Calculations on intermetallic TiVRhGa (space group F-43m, No. 216) with r2SCAN + SOC yield an orbital moment μ<sub>L</sub> of Ti for spins parallel to the a axis of 0.004 μ_B, an orbital moment μ<sub>L</sub> of V for spins parallel to the a axis of -0.004 μ_B and an orbital moment μ<sub>L</sub> of Rh for spins parallel to the a axis of -0.002 μ_B.

With r2SCAN + SOC, we obtain for VFeNiRu (space group Pmmm) a μ<sub>orb</sub> of V (spins ∥ b) of -0.010 μ_B, a μ<sub>orb</sub> of Ni (spins ∥ b) of 0.017 μ_B and an orbital moment μ<sub>L</sub> of V for spins parallel to the a axis of -0.016 μ_B.